- ordered InAs₀.₂Sb₀.₈ in I-4, #82: r2SCAN lowest zone-center optical phonon frequency (negative if imaginary) 51.09 cm⁻¹
- Ra₂LaAsO₆ in Fm-3m, #225: PET-MAD-S 1.6 (machine-learned potential) lowest zone-center optical phonon frequency (negative if imaginary) 97.60 cm⁻¹
- Na3WO3F3 in R3: HSE06 lowest zone-center optical phonon frequency (negative if imaginary) 125.1 cm⁻¹
- NbRu₅Si₄ in P4/mmm, #123: PET-MAD-S 1.6 (machine-learned potential) lowest zone-center optical phonon frequency (negative if imaginary) 57.07 cm⁻¹
- NaCl-type InSe, +2.25% biaxial strain in the (001) plane: r2SCAN lowest zone-center optical phonon frequency (negative if imaginary) 56.87 cm⁻¹
- Sc₂N in R-3m, #166: r2SCAN lowest zone-center optical phonon frequency (negative if imaginary) 214.3 cm⁻¹, ρph(300 K) in the ab plane 24.71 micro-ohm cm, phonon-limited resistivity along the c axis at 300 K 96.71 micro-ohm cm, EPC constant λ 0.390, electron mean free path (EMFP) at 300 K 4.338 nm
- RbTiPO₅ in Pna2₁, #33, at 2.5 GPa: PBEsol lowest zone-center optical phonon frequency (negative if imaginary) 49.33 cm⁻¹, relative permittivity εr (electronic contribution, averaged over directions) 3.796, mean long-wavelength refractive index 1.948; vs experiment: RbTiPO5 (Pna21) at ambient pressure: refractive index 1.8053 (single crystal, at 610.4 nm, middle principal value, 298 K)
- Mo₃Ga₄ in Immm, #71: PET-OMat-S (machine-learned potential) lowest zone-center optical phonon frequency (negative if imaginary) -84.00 cm⁻¹
- VF2Cl2 in P2/c, at 4.5 GPa: rVV10 lowest zone-center optical phonon frequency (negative if imaginary) 84.63 cm⁻¹
- TiTaSnSe₆ in P3m1, #156, on the lattice of HfTaSnSe6: r2SCAN+D3(BJ) lowest zone-center optical phonon frequency (negative if imaginary) 16.93 cm⁻¹
- BeHgZn₂S₄ in R3m, #160: PET-OMAD-S+D3(BJ) (machine-learned potential) lowest zone-center optical phonon frequency (negative if imaginary) 26.81 cm⁻¹
- KSbS in P21/m: r2SCAN lowest zone-center optical phonon frequency (negative if imaginary) 25.44 cm⁻¹
- HfTiN₂O in I4mm, #107, -0.8% biaxial strain in the (110) plane: PBEsol lowest zone-center optical phonon frequency (negative if imaginary) 169.3 cm⁻¹
- WRu₂In in P4/mmm, #123: PET-OMat-S (machine-learned potential) lowest zone-center optical phonon frequency (negative if imaginary) 85.91 cm⁻¹
- ordered Sn₀.₂₅Si₀.₂₅Ge₀.₅ in C2/m, #12: r2SCAN lowest zone-center optical phonon frequency (negative if imaginary) 52.17 cm⁻¹
- BeCd₃SeTe₃ in R3m, #160: PBEsol lowest zone-center optical phonon frequency (negative if imaginary) 23.16 cm⁻¹